Computed values

Bi4Sc2Sr3 in C2/m, #12
functional: r2SCAN+rVV10
energy above hull: 83 meV/atom
cohesive energy: 3.64 eV/atom
states at Fermi level: 0.45 per eV per atom
unenhanced Sommerfeld coefficient: 9.45 mJ/(mol K²)
density: 6.33 g/cm³
formation energy with spin-orbit coupling: -0.901 eV/atom

Zr3FeRh2 in P4/mmm
functional: DFT (r2SCAN)
energy above hull: 54 meV/atom
cohesive energy: 6.01 eV/atom
states at Fermi level: 0.71 per eV per atom
unenhanced Sommerfeld coefficient: 10.08 mJ/(mol K²)
density: 8.57 g/cm³

In5AgTi4 in P4/mmm, #123
functional: DFT (r2SCAN)
energy above hull: 27 meV/atom
cohesive energy: 3.57 eV/atom
states at Fermi level: 0.58 per eV per atom
unenhanced Sommerfeld coefficient: 13.6 mJ/(mol K²)
density: 7.54 g/cm³

Nb2C in Pnnm
functional: DFT (r2SCAN)
energy above hull: 11 meV/atom
cohesive energy: 7.41 eV/atom
states at Fermi level: 0.40 per eV per atom
unenhanced Sommerfeld coefficient: 2.82 mJ/(mol K²)
density: 7.82 g/cm³
measured: Nb2C (Mo2C type, hexagonal, P63/mmc): density 7.85 g/cm³ (calculated from the lattice); Nb2C (hexagonal, P63/mmc): cohesive energy 8.1 eV per atom (atomization energy from thermochemical data at 298 K); Nb2C (orthorhombic): Sommerfeld coefficient 0.84 mJ/(mol K²) (low-temperature specific heat)

MgInSn2Se5 in Cmc21
functional: r2SCAN+rVV10
energy above hull: 105 meV/atom
cohesive energy: 3.42 eV/atom
states at Fermi level: 0.17 per eV per atom
unenhanced Sommerfeld coefficient: 3.60 mJ/(mol K²)
density: 5.37 g/cm³
formation energy with spin-orbit coupling: -0.645 eV/atom

AuAg2Pt3 in P-3m1, #164
functional: DFT (r2SCAN)
energy above hull: 16 meV/atom
cohesive energy: 4.41 eV/atom
states at Fermi level: 0.40 per eV per atom
unenhanced Sommerfeld coefficient: 5.70 mJ/(mol K²)
density: 17.14 g/cm³
formation energy with spin-orbit coupling: -0.036 eV/atom

Ti4MnBe3 in P4/mmm
functional: DFT (r2SCAN)
energy above hull: 12 meV/atom
cohesive energy: 4.33 eV/atom
states at Fermi level: 0.38 per eV per atom
unenhanced Sommerfeld coefficient: 7.12 mJ/(mol K²)
density: 4.44 g/cm³

Al4TiSc5 in P4/mmm, #123
functional: DFT (r2SCAN)
energy above hull: 40 meV/atom
cohesive energy: 4.29 eV/atom
states at Fermi level: 0.48 per eV per atom
unenhanced Sommerfeld coefficient: 11.4 mJ/(mol K²)
density: 3.22 g/cm³

Fe8Nb3Zr in R3m, #160
functional: DFT (r2SCAN)
energy above hull: 19 meV/atom
cohesive energy: 5.25 eV/atom
states at Fermi level: 0.85 per eV per atom
unenhanced Sommerfeld coefficient: 24.1 mJ/(mol K²)
density: 8.08 g/cm³

GaPt4La2P3 in P-4m2, #115
functional: DFT (r2SCAN)
energy above hull: 109 meV/atom
cohesive energy: 5.47 eV/atom
states at Fermi level: 0.36 per eV per atom
unenhanced Sommerfeld coefficient: 8.6 mJ/(mol K²)
density: 11.11 g/cm³
formation energy with spin-orbit coupling: -1.098 eV/atom

NiP4 in C2/c, #15
functional: DFT (r2SCAN)
energy above hull: 70 meV/atom
cohesive energy: 3.84 eV/atom
states at Fermi level: 0.46 per eV per atom
unenhanced Sommerfeld coefficient: 5.35 mJ/(mol K²)
density: 3.94 g/cm³

Au4Ca5 in P2_1/c, #14
functional: DFT (r2SCAN)
energy above hull: 0.0 meV/atom
cohesive energy: 3.47 eV/atom
states at Fermi level: 0.50 per eV per atom
unenhanced Sommerfeld coefficient: 10.62 mJ/(mol K²)
density: 6.96 g/cm³
formation energy with spin-orbit coupling: -0.806 eV/atom

Ta2NpN4 in Cmcm, #63
functional: DFT (r2SCAN)
energy above hull: 0.0 meV/atom
cohesive energy: 7.10 eV/atom
states at Fermi level: 0.14 per eV per atom
unenhanced Sommerfeld coefficient: 2.31 mJ/(mol K²)
density: 13 g/cm³
formation energy with spin-orbit coupling: -1.448 eV/atom

Ta8Zn in I4/mmm
functional: DFT (r2SCAN)
energy above hull: 51 meV/atom
cohesive energy: 7.22 eV/atom
states at Fermi level: 0.89 per eV per atom
unenhanced Sommerfeld coefficient: 18.90 mJ/(mol K²)
density: 15.82 g/cm³
formation energy with spin-orbit coupling: 0.010 eV/atom

Pa2SbN2 in I4/mmm, #139
functional: DFT (r2SCAN)
energy above hull: 0.0 meV/atom
cohesive energy: 6.70 eV/atom
states at Fermi level: 0.21 per eV per atom
unenhanced Sommerfeld coefficient: 2.50 mJ/(mol K²)
density: 10.68 g/cm³
formation energy with spin-orbit coupling: -1.750 eV/atom

LaAu4Sb in F-43m
functional: DFT (r2SCAN)
energy above hull: 107 meV/atom
cohesive energy: 3.85 eV/atom
states at Fermi level: 0.17 per eV per atom
unenhanced Sommerfeld coefficient: 2.34 mJ/(mol K²)
density: 13.34 g/cm³
formation energy with spin-orbit coupling: -0.494 eV/atom